crystal & space group & theory & remark & longitudinal sound speed in the polycrystalline material [km/s] & transverse wave speed c$_{T}$ in a polycrystalline solid [km/s] & Debye temperature Θ$_{D}$ from the average sound velocity [K] & experiment \\
\hline
AlGaZn$_{2}$Ce & Imm2, #44 & r²SCAN & - & 4.913 & 2.961 & 364.7 & - \\
Mg$_{6}$CaSr$_{2}$N$_{6}$ & P$\bar{3}$1m, #162 & GGA-PBEsol & - & 7.556 & 4.603 & 630.0 & - \\
FrRbTiCl6 & F-43m & PET-MAD-S 1.6 (machine-learned potential) & - & 2.837 & 1.563 & 168.0 & - \\
PdLaSb & F$\bar{4}$3m, #216 & PET-OMat-S (machine-learned potential) & - & 4.014 & 2.157 & 239.6 & - \\
InPdRuCd & F$\bar{4}$3m, #216 & PET-OMat-S (machine-learned potential) & - & 4.424 & 2.231 & 288.4 & - \\
Cu$_{4}$CoW & F$\bar{4}$3m, #216 & MACE-MPA-0 (machine-learned potential) & - & 5.121 & 2.531 & 370.1 & - \\
Cu$_{3}$V & Pm$\bar{3}$m, #221 & MACE-MPA-0 (machine-learned potential) & - & 4.797 & 2.339 & 334.8 & - \\
Ga$_{2}$Co$_{3}$Mn & Cmmm, #65 & GGA-PBEsol & - & 5.922 & 3.070 & 455.5 & - \\
RuCa$_{4}$ & Pm$\bar{3}$m, #221 & PET-OMat-S (machine-learned potential) & - & 4.310 & 2.352 & 238.9 & - \\
MnPdHf & I4mm, #107 & r²SCAN & not the ground state & 4.268 & 2.215 & 287.4 & - \\
LiNa$_{3}$K$_{2}$Cs$_{2}$Te$_{4}$ & Fmm2, #42 & GGA-PBEsol & - & 2.784 & 1.494 & 150.7 & - \\
Cd$_{2}$BaC$_{3}$N$_{6}$ & C2/m, #12 & GGA-PBEsol & - & 4.813 & 2.108 & 288.5 & - \\
MgO & Fm-3m & PET-OMat-S (machine-learned potential) & - & 9.420 & 5.794 & 894.4 & longitudinal speed of sound 9.5 km/s (298 K), transverse speed of sound 6.05 km/s (rock salt, polycrystal), Debye temperature 946 K (periclase, single crystal) \\
ordered Na$_{1.75}$Li$_{0.25}$Te & P$\bar{4}$3m, #215 & GGA-PBEsol & - & 3.437 & 1.928 & 204.0 & - \\
HfZnCuAl & F-43m & MACE-MPA-0 (machine-learned potential) & - & 4.201 & 1.923 & 260.6 & - \\
GaAgCsFrCl$_{6}$ & F$\bar{4}$3m, #216 & PET-MAD-S 1.6 (machine-learned potential) & - & 3.443 & 1.886 & 208.0 & - \\